First-principles data

| formula | space group | method | remark | result |
|---|---|---|---|---|
| Ca5Ga2Sb6 | Pbam | r2SCAN + SOC | The undoped crystal's own electrons and holes change the coefficient by 10 μV/K or more up to 10¹⁹ per cm³ at 300 K, up to 10²⁰ at 600 K and up to 10²⁰ at 900 K, and the second set's often at heavier doping and lower temperature too. Those values, of which some even have their sign reversed, hang on the gap, and on giving electrons and holes the same relaxation time. r2SCAN usually makes a gap too narrow. HSE06 gives these bands a gap of 0.30 eV | intrinsic carrier density at room temperature 3.2e+18 per cm³; intrinsic carrier density at 600 K 2.4e+19 per cm³; intrinsic carrier density at 900 K 5.7e+19 per cm³ |
| Ba<sub>4</sub>Bi<sub>2</sub>O<sub>9</sub> | P-1, no. 2 | r2SCAN | - | r2SCAN band gap without spin-orbit coupling 1.36 eV |
| C<sub>13</sub>H<sub>14</sub>Br<sub>2</sub>Ti | C2/c, no. 15 | r2SCAN+rVV10 shifted to the HSE06 gap | - | absorption threshold for vertical transitions at α = 1 μm⁻¹ 2.81 eV; theoretical absorption onset relative to the band gap 0.04 eV; absorption threshold for vertical transitions at α = 10 μm⁻¹ 3.57 eV; absorption coefficient at 589 nm from direct transitions 0.00 per μm; ideal solar cell efficiency for a 0.5 μm thick absorber with direct absorption only 5.3 % |
| Sr<sub>2</sub>Ni<sub>3</sub>IrGe<sub>4</sub> | P-4m2, no. 115 | r2SCAN | - | magnetisation μ<sub>0M</sub> 0.017 T; degree of spin polarisation at the Fermi energy 12 % |
| HoInSn | Cmcm | r2SCAN+rVV10 | - | mean formation energy of a set of vacancies 1.55 eV |
| TiRhZnAl | F-43m | HSE06 | - | theoretical min. direct gap 1.41 eV; theoretical E<sub>gap</sub> with SO coupling 0.22 eV; theoretical E<sub>g</sub>^dir (with SOC) 1.37 eV |
| scheelite ZrGeO<sub>4</sub>(001) on scheelite HfGeO<sub>4</sub>(001) | - | r2SCAN+rVV10 | - | work of separation 2.83 J/m²; shortest interatomic distance across the interface 2.25 angstrom; dipole potential step across the interface -0.18 eV |
| Ti2CoNi2Ga | P-3m1 | r2SCAN | - | highest magnetic moment on any atom 1.53 μB; magnetisation μ<sub>0M</sub> 0.00 T; absolute DOS spin polarization at E<sub>F</sub> 0.00 %; energy of the lowest non-ferromagnetic order relative to the ferromagnetic state -33 meV per magnetic atom |